AsGeNb(100) surface (space group P4/nmm, #129), slab thickness = 8.9 Å by HSE06 => electron work function 4.6 eV
Ag2AuCa6 (space group Immm, #71) by r2SCAN => N_3d(E_F) of Ca in states/(eV·Ca atom) 0.71, N_4d(E_F) of Ag in states/(eV·Ag atom) 0.026, N_5d(E_F) of Au in states/(eV·Au atom) 0.038
Al3N2O6Sc3 (space group C2/m, #12) by PBEsol => hole conductivity effective mass (directional harmonic mean) 1.314 m₀, G_VRH 66.77 GPa, E_VRH 179.1 GPa, ν (Hill average) 0.341, polycrystalline longitudinal elastic wave velocity v_l 8.582 km s⁻¹, polycrystalline shear wave velocity 4.213 km s⁻¹
C12H16Cu2N8 (space group Fdd2, #43) by r2SCAN+rVV10 => Bader partial charge averaged over Cu sites 0.75 e, Bader partial charge averaged over C sites 0.54 e, Bader partial charge averaged over N sites -1.12 e, Bader partial charge averaged over H sites 0.06 e
As4HfMgSc2 (space group P2/m, #10) by r2SCAN => optical reflectivity R at 450 nm 40 %, optical reflectivity R at 550 nm 46 %, optical reflectivity R at 633 nm 45 %, optical reflectivity R at 650 nm 44 %
O7P2Rb2Sr (space group C2/c, #15) by r2SCAN (remark: without LO-TO splitting) => maximum zone-center phonon frequency (no LO-TO splitting) 1138 1/cm
CaO4Sc2 (space group Cmcm, #63), Sc-site Fe (FeSc) by r2SCAN with HSE06 band edges => (+2/+1) double donor level below the conduction band 3.63 eV, (+1/0) donor level above the valence band 1.33 eV, donor ionization energy (+1/0) 3.16 eV, acceptor ionization energy (0/-1) 2.99 eV, (0/-1) acceptor level below the conduction band 1.49 eV
O6Si2Ti (space group P6/mcc, #192) by HSE06 => calculated E_g 5.9 eV